Calculated properties

According to GFN1-xTB (tight binding), tetragonal Ag5FBr4 (space group I4/mmm, #139) (remark: doubtful) has a hole effective mass (harmonic mean over directions) of 1.633 m0.
According to r2SCAN, tetragonal NiGa2Se4 (space group P-42m, #111) (remark: doubtful: the run may have ended in a false, metastable or unconverged electronic or spin state) has a minimum optical phonon frequency ω_min at the Γ point (imaginary modes negative) of -472.3 cm-1.
According to r²SCAN+rVV10, the (111) surface of cubic YbPdBi (space group F-43m, #216) (Yb-terminated, with Pd beneath and, on the other side, Bi-terminated, with Pd beneath) has a mean surface excess energy per unit area of 1.27 J/m² and an average tensile surface stress (τ11 + τ22)/2 of -0.1 N/m.
According to r²SCAN+rVV10, orthorhombic Ti9Se2 (010) grown on cubic CaSe (100) (remark: this method failed a lab check: work of separation) has an interfacial work of separation of 0.92 J/m².
According to DSH, tetragonal Mg2CdZnSe4 (space group P-42m, #111) (constrained to the Mg2CdZnS4 lattice) has a calculated minimum direct band gap of 3.874 eV.
According to r2SCAN, orthorhombic TaGa3 (space group Imm2, #44) has a main component Vzz of the EFG tensor at Ta of -19.2 ×10²¹ V/m², a (Vxx − Vyy)/Vzz at the Ta site of 0.41, an absolute value of the nuclear quadrupole coupling constant of tantalum of 1469 MHz and a position of the highest-frequency peak in the tantalum NQR spectrum of 309 MHz.
According to HSE06, monoclinic Sr3Ga2P4 (space group C2/c, #15) has a calculated Eg of 1.8 eV.
According to HSE06 + SOC, electrons in trigonal SnB2O3F2 (space group P31m, #157) has a thermoelectric power at 300 K and a carrier density of 1e+18 cm⁻³ of -611 uV/K, a thermoelectric power at 300 K and a carrier density of 1e+19 cm⁻³ of -414 uV/K, a thermoelectric power at 300 K and a carrier density of 1e+20 cm⁻³ of -223 uV/K and a thermoelectric power at 300 K and a carrier density of 1e+21 cm⁻³ of -77 uV/K.
At the r2SCAN level, tetragonal ScCrAl5 (space group P4/mmm, #123) shows a hyperbolic bandwidth of 0.20 eV and a mean imaginary part of the interband dielectric function from 800 to 2500 nm of 32.
At the TPSS level, tetragonal AgAl7 (space group P4/mmm, #123) shows a mean atomic volume of 16 Å³ per atom.
According to r²SCAN+rVV10, monoclinic BaYMnTe4 (space group P21/m, #11) has a mean energy of the filled tellurium 5s states measured from the valence band edge of -10.98 eV, a Te 5p orbital occupancy per atom of 4.8 and a mean energy of the filled tellurium 5p states measured from the valence band edge of -2.56 eV.
According to r²SCAN+rVV10, triclinic C14H8Cl2 (space group P-1, #2) has a single-crystal elastic constant C24 of 0.4 GPa, a single-crystal elastic constant C25 of 1.1 GPa, a single-crystal elastic constant C26 of -0.6 GPa, a single-crystal elastic constant C34 of 0.8 GPa, a single-crystal elastic constant C35 of -3.4 GPa and a single-crystal elastic constant C36 of 0.8 GPa.
At the r²SCAN shifted to the HSE06 gap level, KTbP2O7·2H2O (space group P21/c) shows a refractive index n (λ → ∞) of 1.56, an optical permittivity ε_opt of 2.43, an index of refraction n for 589 nm light of 1.57, a birefringence in the long-wavelength limit of 0.017, an optical anisotropy Δn (589 nm) of 0.017 and a constringence of 77.
According to r²SCAN+rVV10, tetragonal Cu5SeS2 (space group I4/mmm, #139) has an energy per unit area required to peel a layer from the bulk of 26.5 meV Å⁻², an energy per atom required to isolate a layer from the bulk of 47 meV per atom, a single-layer electronic density of states at the Fermi energy of 0.45 per eV per atom, a work function of the layer of 5.94 eV and an out-of-plane distance between a layer's outermost nuclei of 6.50 Å.
According to r2SCAN, tetragonal Ba2Pt4In3Sn (space group P-4m2, #115) has a volume-normalized absorption cross section of a small nanosphere in water (400–700 nm) of 28 μm²/μm³ and a volume-normalized absorption cross section of a small nanosphere in water (700–1350 nm) of 5.0 μm²/μm³.
At the r²SCAN+rVV10 level, trigonal CaMg2Sb2 (0001) grown on rhombohedral BaTiO3 (11-20) shows an interfacial work of separation of 0.993 J/m², a shortest distance across the interface of 1.94 Å and an interface dipole of 0.347 eV.
According to r²SCAN+U, LiWF5 (space group C2/c) has a mean atomic volume of 14 Å³ per atom.
According to r2SCAN, tetragonal Sr3BO5 (space group I4/mcm, #140) has an avg. Bader charge (Sr) of 1.59 e, an avg. Bader charge (B) of 2.41 e and an avg. Bader charge (O) of -1.44 e.
At the r²SCAN+U level, rhombohedral SrLa3Mn3CrO12 (space group R3, #146) shows a Cr 3d orbital occupancy per atom of 4.1, a mean energy of the filled chromium 3d states measured from the valence band edge of -3.02 eV, an O 2p orbital occupancy per atom of 5.0 and a mean energy of the filled oxygen 2p states measured from the valence band edge of -3.82 eV.
At the HSE06 level, triclinic C14H20N2O (space group P-1, #2) shows a calculated Eg of 5.2 eV.
According to r2SCAN, tetragonal Mg3CuGa12 (space group P4/mmm, #123) (remark: metallic, and in good metals electrons carry most of the heat) has a ratio of bulk to shear moduli (K/G) of 9.66, a P-wave velocity VP of 3.46 km s⁻¹, a sound velocity vT (shear mode) of 1.04 km s⁻¹, an average elastic wave velocity vm of 1.19 km s⁻¹, a Debye temperature θD of 137 K and a minimum lattice thermal conductivity κ_min of 0.46 W/mK.
At the HSE06 level, N on O's site in α-Al2O3 (space group R-3c) shows an E(0/-) - E_VBM of 2.94 eV and an E_CBM - E(0/-) of 5.17 eV.
According to r2SCAN, monoclinic Pd3AuBi (space group P21/m, #11) has a Pd 4d orbital occupancy per atom of 9.4, an EF-referenced center of mass of the occupied Pd 4d partial DOS of -2.48 eV, an Au 5d orbital occupancy per atom of 9.7, an EF-referenced center of mass of the occupied Au 5d partial DOS of -4.29 eV, a Bi 6s orbital occupancy per atom of 1.8 and an EF-referenced center of mass of the occupied Bi 6s partial DOS of -11.14 eV.
According to r2SCAN, cubic CaCuBi (space group F-43m, #216) has a bulk modulus B of 54 GPa.
According to HSE06, tetragonal NaBaTiSbO6 (space group P4/nmm, #129) has a calculated minimum direct band gap of 4.10 eV and a calculated Eg^SOC of 4.01 eV.
At the rVV10 level, monoclinic HfZrSe2Te2 (space group C2/m, #12) shows a bulk modulus B of 30 GPa.
At the r²SCAN+rVV10 level, a-AsSeS (atomic ratio As:Se:S = 25:70:5) (remark: a learned potential made the glass; its conductivities tend to be high) shows a Cahill-Pohl minimum thermal conductivity at 300 K of 0.25 W/mK, a Cahill–Pohl κ_min(T → ∞) of 0.25 W/mK, a longitudinal elastic wave speed of 2.10 km s⁻¹ and a transverse speed of sound of 1.09 km s⁻¹.
According to r²SCAN+rVV10 shifted to the HSE06 gap, monoclinic Rb2PuBr4F2 (space group C2/m, #12) has a calculated blueshift of the absorption onset from the bandgap of 0.37 eV, a photon energy at which the direct absorption coefficient reaches 10 μm⁻¹ of 4.65 eV, a direct absorption coefficient at 589 nm of 0.00 per μm and a maximum theoretical PV efficiency for a 0.5-micrometer-thick absorber (direct absorption only) of 9.1 %.
According to HSE06, triclinic K4CuP2S8 (space group P-1, #2) has a largest absolute integrated magnetization in any Cu atomic sphere of 0.46 Bohr magnetons.
According to SCAN+rVV10, orthorhombic LiHfNO (space group Pmmn, #59) has a mean atomic volume of 10 Å³ per atom.
According to r2SCAN, orthorhombic Ti2V2Al3 (space group Cmmm, #65) has an Im ε_inter at ħω = 3 eV of 16 and an Im ε_inter at ħω = 5 eV of 8.3.
According to r2SCAN, orthorhombic Ru5PdAl6 (space group Immm, #71) has a g(EF) of 0.61 per eV per atom.